DFT results

sodium scandium diphosphate (P21/c, monoclinic) by r2SCAN meta-GGA → average QTAIM atomic volume of Na 8.8 Å^3, average QTAIM atomic volume of Sc 8.4 Å^3, average QTAIM atomic volume of P 2.8 Å^3, average QTAIM atomic volume of O 16.3 Å^3